Formula & Symmetry & Case & Method & Remark & Result \\
\hline
Ca3 Ga2 Sn4 & C2/m, monoclinic & - & r²SCAN & - & Fermi-level density of states g(E_F) in the presence of SOC 0.22 per eV per atom \\
Co1 Pd5 Si2 & Pmn21, orthorhombic & double counting: fixed, bands: r2scan, kelvin: 600 & r2SCAN+DMFT at 600 K with a fixed double counting & - & magnetic-ion contribution to the states at the poorer edge of the DMFT gap (0 if there is no gap or a wide band sets it) 0.00 % \\
amorphous C51H49 at 2.168 g/cm³ & - & - & r2SCAN+rVV10 & a learned potential made the glass; the glass is under strong stress & harmonic heat capacity at 500 K 1.71 kJ/(kg K); harmonic heat capacity at 600 K 2.01 kJ/(kg K) \\
Ag1 Br4 Cl2 Cs2 Cu1 & I4/mmm, tetragonal & - & r2SCAN+U+rVV10 & - & 4d-projected local density of states at the Fermi level per eV per silver atom 0.16; 3d-projected local density of states at the Fermi level per eV per copper atom 0.11; 4p-projected local density of states at the Fermi level per eV per bromine atom 0.089; 3p-projected local density of states at the Fermi level per eV per chlorine atom 0.11 \\
Cl6 Cs1 Ge1 Sc1 & P312, trigonal & - & r2SCAN+rVV10 & - & incompressibility 18 GPa \\
Ag2 Ta6 Ti1 V3 & I4mm, tetragonal & - & PBEsol & - & computed E_gap 0.00 eV \\
Nb2Te2S & P21/m & - & r²SCAN & - & real part ε_1 of the complex permittivity for 633 nm light 12; absorptive part ε_2 of the complex permittivity for 633 nm light 10 \\
Co1 La1 Na1 O6 W1 & P21, monoclinic & - & r2SCAN+U and HSE06 & - & square of the largest thickness-shear coupling factor k 1.3 %; largest thin-film piezoelectric coefficient e_31,f 0.38 C/m2; max. energy harvesting FoM 0.68 GPa \\
Ag1 Er1 Ra1 Te3 & Cmcm, orthorhombic & - & HSE06 & 4f levels left out & computed E_gap 1.39 eV \\
Fm-3m PbSe(100) on Fd-3m Si(100) & - & - & r2SCAN+rVV10 with HSE06 band edges & - & VBO (PbSe − Si) 0.239 eV; CBO (PbSe − Si) -0.566 eV \\
Mg4 Na1 O12 V3 & I-42d, tetragonal & - & r²SCAN & - & electron effective mass in the ab plane 8.1 m_0 \\
Ag3 Cd2 Cl8 & C2/m, monoclinic & - & r2SCAN+rVV10 & - & silver 4d occupation number per atom 9.8; VBM-referenced center of mass of the occupied Ag 4d partial DOS -2.32 eV; cadmium 4d occupation number per atom 10; VBM-referenced center of mass of the occupied Cd 4d partial DOS -7.57 eV; chlorine 3p occupation number per atom 5.6; VBM-referenced center of mass of the occupied Cl 3p partial DOS -2.65 eV \\
Ba1 Ca3 O4 & Cmmm, orthorhombic & - & r²SCAN & without LO-TO splitting & top zone-centre optical mode 496 cm⁻¹ \\
Pd1 Si1 V1 & Pnma, orthorhombic & - & LDA & - & electronic DOS in a window of about ±0.4 eV centered on the Fermi energy 0.912 states/eV per atom; spin polarization near the Fermi level 8.66 %; largest atomic spin magnetic moment 0.226 Bohr magnetons \\
Ag2 S3 & Fdd2, orthorhombic & - & r2SCAN + SOC & The undoped crystal's own electrons and holes change the coefficient by 10 μV/K or more up to 10¹⁸ per cm³ at 900 K, and the second set's often at heavier doping and lower temperature too. Those values hang on the gap, and on giving electrons and holes the same relaxation time. r2SCAN usually makes a gap too narrow. HSE06 gives these bands a gap of 1.71 eV & intrinsic a-axis thermopower at 600 K 209 μV/K; intrinsic a-axis thermopower at 900 K 227 μV/K; thermoelectric power of the undoped crystal parallel to the c axis at 600 K 241 μV/K; thermoelectric power of the undoped crystal parallel to the c axis at 900 K 110 μV/K \\
Rh1 Sn1 Tm1 & P-62m, hexagonal & - & r²SCAN & - & average Bader volume of Tm 15.1 Å3; average Bader volume of Rh 22.9 Å3; average Bader volume of Sn 22.6 Å3 \\